First-principles data

compound  space group  system  functional  surface ionization energy [eV]
CaGe₂MgO₆(001) surface  #15  O-terminated, with O, O and Ge beneath, from the bulk band edges  DFT-r2SCAN  6.5